* PdCuRu₁₀ (space group P-6m2): MACE-MPA-0 (machine-learned potential) unit cell volume (Z = 1) 166.5 Å³
* Hg7Sn (space group Fm-3m): DFT (r2SCAN) unit cell volume (32 atoms) 820.4 Å³, volume per atom 25.64 Å³
* SnPd (space group Pnma): PET-MAD-S 1.6 (machine-learned potential) conventional cell volume 156.5 Å³, number of atoms in the cell 8
* Zr₂GeAsTe₂ (space group P-4m2): vdW-DF3-opt1 unit cell volume (6 atoms) 130.2 Å³
* AgRh₂Ru₃ (space group P3m1): DFT (r2SCAN) cell volume (Z = 1) 84.90 Å³
* BiHgAs (space group R3m): DFT-PBEsol cell volume V (hexagonal axes) 245.5 Å³, number of formula units Z 3
* Sc₂Ca₂Sb₂P (space group I4/mmm): MACE-MPA-0 (machine-learned potential) unit cell volume (14 atoms) 383.0 Å³, volume per atom 27.36 Å³
* ZnCuPt₂ (space group Fm-3m): HSEsol unit-cell volume 214.3 Å³, number of formula units Z 4, volume per atom 13.39 Å³